Computed values

At the r2SCAN level, GaAlP2 [Pmn2_1, no. 31] shows a conventional cell volume of 163.4 Å³ and a number of formula units Z of 2.
According to PBE+D3(BJ), 3R-MoSSe [R3m] has a cell volume (hexagonal axes, 9 atoms) of 164.4 Å³ and a volume per atom of 18.27 Å³.
At the r2SCAN+rVV10 level, C13H14N2O6 [P1, no. 1] shows a unit cell volume of 321.3 Å³ and a number of atoms in the cell of 35.
According to LDA, Mo2Si [I4/mmm, no. 139] has a conventional cell volume of 84.07 Å³ and a number of formula units Z of 2.